Q: What does r²SCAN give for Pt4Pd3Ta in I4/mmm?
A: The interband ε2 (0.5 eV) is 78, the interband ε2 (0.75 eV) is 77, the interband ε2 (1 eV) is 62, the interband ε2 (1.25 eV) is 56, the interband ε2 (1.5 eV) is 53 and the interband ε2 (2 eV) is 25.

Q: What does r²SCAN give for YZn9In2 in R-3m?
A: The interband ε2 (3 eV) is 15 and the interband ε2 (5 eV) is 2.8.

Q: What does r²SCAN give for ZnCuRhMg in F-43m?
A: The interband ε2 (3 eV) is 8.1 and the interband ε2 (5 eV) is 5.3.

Task: estimate the r²SCAN result for Rh2CuSi in Fm-3m.
Answer: interband ε2 (0.5 eV) 15, interband ε2 (0.75 eV) 18, interband ε2 (1 eV) 23, interband ε2 (1.25 eV) 25, interband ε2 (1.5 eV) 24 and interband ε2 (2 eV) 22

Task: estimate the r²SCAN result for TiMo3B4 in Amm2.
Answer: interband ε2 (0.5 eV) 67, interband ε2 (0.75 eV) 53, interband ε2 (1 eV) 37, interband ε2 (1.25 eV) 31, interband ε2 (1.5 eV) 26 and interband ε2 (2 eV) 22

Task: estimate the r²SCAN result for SnAlPd6Ba2 in C2/m.
Answer: interband ε2 (0.5 eV) 36, interband ε2 (0.75 eV) 28, interband ε2 (1 eV) 21, interband ε2 (1.25 eV) 19, interband ε2 (1.5 eV) 19 and interband ε2 (2 eV) 19

Task: estimate the r²SCAN result for Sc4ZrRu5 in P4/mmm.
Answer: interband ε2 (3 eV) 14 and interband ε2 (5 eV) 11

Task: estimate the r²SCAN result for CuCoTi2 in P4/mmm.
Answer: interband ε2 (0.5 eV) 63, interband ε2 (0.75 eV) 50, interband ε2 (1 eV) 26, interband ε2 (1.25 eV) 16, interband ε2 (1.5 eV) 14 and interband ε2 (2 eV) 13

Q: What does r²SCAN give for Sn4Ag4Sr3 in Immm?
A: The interband ε2 (0.5 eV) is 41, the interband ε2 (0.75 eV) is 31, the interband ε2 (1 eV) is 17, the interband ε2 (1.25 eV) is 12, the interband ε2 (1.5 eV) is 8.8 and the interband ε2 (2 eV) is 11.

Task: estimate the r²SCAN result for Hf3B2Bi in P63/mmc.
Answer: interband ε2 (3 eV) 12 and interband ε2 (5 eV) 9.0

Q: What does r²SCAN give for RhRuY2 in P4/mmm?
A: The interband ε2 (3 eV) is 9.7 and the interband ε2 (5 eV) is 8.9.

Task: estimate the r²SCAN result for Pd2MgSrSi2 in P-3m1.
Answer: interband ε2 (0.5 eV) 17, interband ε2 (0.75 eV) 36, interband ε2 (1 eV) 17, interband ε2 (1.25 eV) 13, interband ε2 (1.5 eV) 11 and interband ε2 (2 eV) 9.9

Q: What does r²SCAN give for Zr4CS in C2/m?
A: The interband ε2 (3 eV) is 12 and the interband ε2 (5 eV) is 9.4.

Task: estimate the r²SCAN result for Sc4Ru2CuGa in R-3m.
Answer: interband ε2 (0.5 eV) 51, interband ε2 (0.75 eV) 53, interband ε2 (1 eV) 28, interband ε2 (1.25 eV) 18, interband ε2 (1.5 eV) 13 and interband ε2 (2 eV) 12

Task: estimate the r²SCAN result for Pt3BaGe3 in Pm-3n.
Answer: interband ε2 (0.5 eV) 100, interband ε2 (0.75 eV) 58, interband ε2 (1 eV) 40, interband ε2 (1.25 eV) 33, interband ε2 (1.5 eV) 19 and interband ε2 (2 eV) 11

Task: estimate the r²SCAN result for Al9Ru2Ca in P6/mmm.
Answer: interband ε2 (3 eV) 22 and interband ε2 (5 eV) 8.9

Task: estimate the r²SCAN result for YMgAl2 in P4/mmm.
Answer: interband ε2 (3 eV) 13 and interband ε2 (5 eV) 8.2

Q: What does r²SCAN give for BiSnLa6 in P4/mmm?
A: The interband ε2 (0.5 eV) is 62, the interband ε2 (0.75 eV) is 56, the interband ε2 (1 eV) is 50, the interband ε2 (1.25 eV) is 28, the interband ε2 (1.5 eV) is 17 and the interband ε2 (2 eV) is 16.

Task: estimate the r²SCAN result for Zr2MnFe in P4/mmm.
Answer: interband ε2 (0.5 eV) 47, interband ε2 (0.75 eV) 26, interband ε2 (1 eV) 16, interband ε2 (1.25 eV) 19, interband ε2 (1.5 eV) 20 and interband ε2 (2 eV) 14

Q: What does r²SCAN give for ZrNiS2 in Pnma?
A: The interband ε2 (0.5 eV) is 9.4, the interband ε2 (0.75 eV) is 25, the interband ε2 (1 eV) is 23, the interband ε2 (1.25 eV) is 19, the interband ε2 (1.5 eV) is 17 and the interband ε2 (2 eV) is 12.

Q: What does r²SCAN give for Cu2MgYGe2 in P-3m1?
A: The interband ε2 (0.5 eV) is 32, the interband ε2 (0.75 eV) is 17, the interband ε2 (1 eV) is 11, the interband ε2 (1.25 eV) is 10, the interband ε2 (1.5 eV) is 13 and the interband ε2 (2 eV) is 15.

Task: estimate the r²SCAN result for Pt3Se4 in Fd-3m.
Answer: interband ε2 (3 eV) 8.0 and interband ε2 (5 eV) 5.2

Task: estimate the r²SCAN result for La3Ir2In4 in P-6.
Answer: interband ε2 (0.5 eV) 70, interband ε2 (0.75 eV) 42, interband ε2 (1 eV) 24, interband ε2 (1.25 eV) 22, interband ε2 (1.5 eV) 19 and interband ε2 (2 eV) 24

Q: What does r²SCAN give for HfY2CaN4 in P2/m?
A: The interband ε2 (3 eV) is 4.8 and the interband ε2 (5 eV) is 4.2.